Calculations on zincblende ZnS (F4̄3m) (external pressure of 4.5 GPa) with GGA-PBEsol yield a cell parameter a of 5.269 angstrom, a density of 4.424 g cm⁻³, a mean nearest-neighbour distance of 2.282 angstrom, a shortest S–neighbor distance in the first coordination shell of 2.282 angstrom, a distance from sulfur to the furthest atom in its first coordination sphere of 2.282 angstrom and a volume change of -4.941 %. In experiments on ZnS (cubic, F-43m) at ambient pressure, a = 5.41 Å (300 K). In experiments on ZnS (sphalerite, F-43m) at ambient pressure, the density is 4 g/cm³ (natural, 1.18 wt% Fe).

Calculations on Ge1 Si2 Sn1 (Pm) ((010) biaxial strain ε = +1.5% (a {11-20} plane of the underlying hexagonal structure)) with GGA-PBE yield a cell parameter a of 7.239 angstrom, a length of lattice vector b of 4.094 angstrom and a unit cell dimension c of 7.274 angstrom.

With GGA-PBEsol, we obtain for Ge-I a cell parameter a of 5.671 angstrom, a density of 5.289 g cm⁻³, a mean nearest-neighbour distance of 2.456 angstrom, a shortest Ge–neighbor distance in the first coordination shell of 2.456 angstrom and a distance from germanium to the furthest atom in its first coordination sphere of 2.456 angstrom. Measurements on it find a = 5.658 Å (diamond, 298 K) and a density of 5.32 g/cm³ (fcc, 293 K).

Calculations on xenotime YPO₄ with GGA-PBEsol yield a cell parameter a of 6.893 angstrom, a unit cell dimension c of 6.003 angstrom, a density of 4.282 g cm⁻³ and a mean nearest-neighbour distance of 1.675 angstrom. Experimentally, it has a = 6.878, c = 6.036 Å (xenotime) and a density of 4.31 g/cm³.